{"compound": "KLa2CuTeS3", "space_group": "Cmcm", "system": "element: Cu", "method": "PBEsol, harmonic", "lowest optical phonon at Γ (negative if imaginary) by PBEsol [cm⁻¹]": 31, "highest phonon at Γ without the LO shift by PBEsol [cm⁻¹]": 327, "lowest phonon among the waves that double the cell (negative if imaginary) by PBEsol [cm⁻¹]": 21, "most imaginary phonon (negative, or 0 if there is none) by PBEsol [cm⁻¹]": 0, "top of the phonon spectrum by PBEsol [cm⁻¹]": 335, "mean phonon frequency by PBEsol [cm⁻¹]": 143}
{"compound": "TaPt", "space_group": "Cmcm", "method": "PBE", "bulk modulus [GPa]": 236}
{"compound": "B2NAs", "space_group": "P-4m2", "system": "+1.5% uniaxial strain along [110]", "method": "PBEsol", "lowest optical phonon at the zone centre (negative if imaginary) [cm⁻¹]": 303.9}
{"compound": "Ba2CrF6", "space_group": "P-1", "method": "r²SCAN+U", "density [g/cm³]": 5.25}